Calculated properties

* Sr3WO6 (tristrontium tungstate) in P2_1/c, holmium at the strontium position (Ho_Sr), 2a site, fractional coordinates 0, 0, 0, growth limit where the defect forms most readily: r²SCAN with HSE06 band edges (remark: further charges may be stable) formation energy (charge +1, Fermi level at VBM) -3.38 eV, formation energy (charge 0, Fermi level at VBM) 0.45 eV
* C4H14Cl2NO8Sm in P2_1: r²SCAN+rVV10 average QTAIM atomic volume of N 12.2 Å³, average QTAIM atomic volume of H 3.1 Å³, average QTAIM atomic volume of Sm 14.8 Å³, average QTAIM atomic volume of C 6.3 Å³, average QTAIM atomic volume of O 16.4 Å³, average QTAIM atomic volume of Cl 35.7 Å³